DFT results

La$_6$Ir$_3$Se in #11 was studied in DFT-r2SCAN, where its energy above the hull (EAH) equals 19 meV/atom, its energy of cohesion equals 5.76 eV/atom, its DOS(E$_F$) equals 0.61 per eV per atom, its band value of the electronic specific heat coefficient equals 14.3 mJ/(mol K²), its crystal density equals 8.25 g/cm³ and its formation energy per atom including spin-orbit coupling equals -0.993 eV/atom.
Pt9In2Ga in P4/mmm was studied in DFT-r2SCAN, where its energy above the hull (EAH) equals 10 meV/atom, its energy of cohesion equals 5.34 eV/atom, its DOS(E$_F$) equals 0.73 per eV per atom, its band value of the electronic specific heat coefficient equals 20.6 mJ/(mol K²), its crystal density equals 18.04 g/cm³ and its formation energy per atom including spin-orbit coupling equals -0.407 eV/atom.
Y$_6$TeSe$_3$S$_2$ in #12 was studied in DFT-r2SCAN, where its energy above the hull (EAH) equals 55 meV/atom, its energy of cohesion equals 5.36 eV/atom, its DOS(E$_F$) equals 0.45 per eV per atom, its band value of the electronic specific heat coefficient equals 12.6 mJ/(mol K²), its crystal density equals 5.56 g/cm³ and its formation energy per atom including spin-orbit coupling equals -1.984 eV/atom.
MgCu$_3$Ga$_3$ in #148 was studied in DFT-r2SCAN, where its energy above the hull (EAH) equals 49 meV/atom, its energy of cohesion equals 3.26 eV/atom, its DOS(E$_F$) equals 0.22 per eV per atom, its band value of the electronic specific heat coefficient equals 3.64 mJ/(mol K²) and its crystal density equals 6.44 g/cm³.
CuNb$_4$Se$_8$ in #12 was studied in r²SCAN+rVV10, where its energy above the hull (EAH) equals 14 meV/atom, its energy of cohesion equals 4.99 eV/atom, its DOS(E$_F$) equals 0.47 per eV per atom, its band value of the electronic specific heat coefficient equals 14.4 mJ/(mol K²) and its crystal density equals 6.64 g/cm³.
CeAcB12 in P4/mmm was studied in DFT-r2SCAN, where its energy above the hull (EAH) equals 0.0 meV/atom, its energy of cohesion equals 6.44 eV/atom, its DOS(E$_F$) equals 0.17 per eV per atom, its band value of the electronic specific heat coefficient equals 5.7 mJ/(mol K²), its crystal density equals 5.69 g/cm³ and its formation energy per atom including spin-orbit coupling equals -0.595 eV/atom.
YbIn$_2$ in #194 was studied in DFT-r2SCAN, where its energy above the hull (EAH) equals 0.0 meV/atom, its energy of cohesion equals 2.85 eV/atom, its DOS(E$_F$) equals 0.31 per eV per atom, its band value of the electronic specific heat coefficient equals 2.19 mJ/(mol K²), its crystal density equals 8.52 g/cm³ and its formation energy per atom including spin-orbit coupling equals -0.575 eV/atom.
Na$_2$CrPuSe$_4$ in #10 was studied in DFT-r2SCAN, where its energy above the hull (EAH) equals 66 meV/atom, its energy of cohesion equals 3.76 eV/atom, its DOS(E$_F$) equals 0.12 per eV per atom, its band value of the electronic specific heat coefficient equals 2.16 mJ/(mol K²), its crystal density equals 5.70 g/cm³ and its formation energy per atom including spin-orbit coupling equals -1.379 eV/atom.
Within r²SCAN+rVV10, Ac$_3$GeSe$_2$ in #71 is found to have an energy above the hull (EAH) of 0.0 meV/atom, an energy of cohesion of 5.35 eV/atom, a DOS(E$_F$) of 0.31 per eV per atom, a band value of the electronic specific heat coefficient of 4.32 mJ/(mol K²), a crystal density of 7.74 g/cm³ and a formation energy per atom including spin-orbit coupling of -1.847 eV/atom.
Sc$_2$VC$_3$ in #55 was studied in DFT-r2SCAN, where its energy above the hull (EAH) equals 3 meV/atom, its energy of cohesion equals 6.56 eV/atom, its DOS(E$_F$) equals 0.40 per eV per atom, its band value of the electronic specific heat coefficient equals 5.70 mJ/(mol K²) and its crystal density equals 4.29 g/cm³.
Fe$_2$PSe$_3$ in #6 was studied in DFT-r2SCAN, where its energy above the hull (EAH) equals 76 meV/atom, its energy of cohesion equals 3.67 eV/atom, its DOS(E$_F$) equals 0.08 per eV per atom, its band value of the electronic specific heat coefficient equals 1.20 mJ/(mol K²) and its crystal density equals 6.64 g/cm³.
MoSi2-type Ti2Pd in I4/mmm was studied in DFT-r2SCAN, where its energy above the hull (EAH) equals 0.0 meV/atom, its energy of cohesion equals 4.94 eV/atom, its DOS(E$_F$) equals 0.58 per eV per atom, its band value of the electronic specific heat coefficient equals 4.08 mJ/(mol K²) and its crystal density equals 7.03 g/cm³.
Sc$_5$ZrCo$_6$ in #65 was studied in DFT-r2SCAN, where its energy above the hull (EAH) equals 0.0 meV/atom, its energy of cohesion equals 4.83 eV/atom, its DOS(E$_F$) equals 0.36 per eV per atom, its band value of the electronic specific heat coefficient equals 10.3 mJ/(mol K²) and its crystal density equals 5.93 g/cm³.
Rh$_2$Cd$_5$ in #55 was studied in DFT-r2SCAN, where its energy above the hull (EAH) equals 0.0 meV/atom, its energy of cohesion equals 2.52 eV/atom, its DOS(E$_F$) equals 0.40 per eV per atom, its band value of the electronic specific heat coefficient equals 6.51 mJ/(mol K²) and its crystal density equals 9.65 g/cm³.
Within DFT-r2SCAN, MoFeNi$_6$ in #123 is found to have an energy above the hull (EAH) of 74 meV/atom, an energy of cohesion of 4.79 eV/atom, a DOS(E$_F$) of 0.73 per eV per atom, a band value of the electronic specific heat coefficient of 13.76 mJ/(mol K²) and a crystal density of 9.30 g/cm³.
Within DFT-r2SCAN, Sc6SiP2S3 in C2/m is found to have an energy above the hull (EAH) of 20 meV/atom, an energy of cohesion of 5.50 eV/atom, a DOS(E$_F$) of 0.29 per eV per atom, a band value of the electronic specific heat coefficient of 8.2 mJ/(mol K²) and a crystal density of 3.39 g/cm³.